First-principles data

When BiK₃O₃ [I4̄3m] is calculated with r²SCAN shifted to the HSE06 gap, the photon energy hν at the 10 per micron onset of direct absorption is 4.12 eV, the 589 nm absorption coefficient due to k-conserving transitions is 0.00 per μm and the η_max of an ideal 0.5 μm thick solar cell (direct transitions only) is 0.0 %.

When CuBiSrS₃ [Cmcm] is calculated with r²SCAN shifted to the HSE06 gap, the photon energy hν at the 10 per micron onset of direct absorption is 2.73 eV and the 589 nm absorption coefficient due to k-conserving transitions is 0.00 per μm.

When ThPtRa₂O₆ [Fm3̄m] is calculated with r²SCAN shifted to the HSE06 gap, the photon energy hν at the 10 per micron onset of direct absorption is 5.18 eV, the 589 nm absorption coefficient due to k-conserving transitions is 0.00 per μm and the η_max of an ideal 0.5 μm thick solar cell (direct transitions only) is 0.0 %.

When NaCs₂AsCl₆ [Fm3̄m] is calculated with r²SCAN+rVV10 shifted to the HSE06 gap, the photon energy hν at the 10 per micron onset of direct absorption is 4.22 eV, the 589 nm absorption coefficient due to k-conserving transitions is 0.00 per μm and the η_max of an ideal 0.5 μm thick solar cell (direct transitions only) is 0.0 %.